First-principles data

r²SCAN predicts that Y$_{2}$AgAu$_{3}$Al$_{4}$ (space group P-4m2, #115) has an Im ε$_{inter}$ at ħω = 0.5 eV of 57, an Im ε$_{inter}$ at ħω = 0.75 eV of 31, an Im ε$_{inter}$ at ħω = 1 eV of 27, an Im ε$_{inter}$ at ħω = 1.25 eV of 19, an Im ε$_{inter}$ at ħω = 1.5 eV of 17 and an Im ε$_{inter}$ at ħω = 2 eV of 9.8.

r²SCAN predicts that Pd$_{6}$Zn$_{2}$B (space group Fm-3m, #225) has an Im ε$_{inter}$ at ħω = 3 eV of 8.6 and an Im ε$_{inter}$ at ħω = 5 eV of 5.9.